Computed values

TlCs₃Cl₄ (I4/mmm, tetragonal) / r2SCAN / m_e*: 0.83 m0
AuKRbI (R3m, rhombohedral) / r2SCAN+rVV10 / m_e*: 0.57 m0
Ga₂SrSe₄ (I422, tetragonal) / r2SCAN / m_e*: 0.34 m0
V₂CaSe₄ (C2/m, monoclinic) / PBEsol (remark: doubtful: the gap is so narrow that the bands may be inverted) / m_e*: 1.03 m0
HgMg₄S₅ (R3m, rhombohedral) / r2SCAN / m_e*: 0.30 m0
KRhS2 (P-3m1) / PBEsol / m_e*: 0.43 m0
InCa₂IO₆ (R3, rhombohedral) / PBEsol / m_e*: 0.96 m0
PuCuCl₄ (C2/c, monoclinic) / r2SCAN+rVV10 / m_e*: 7.40 m0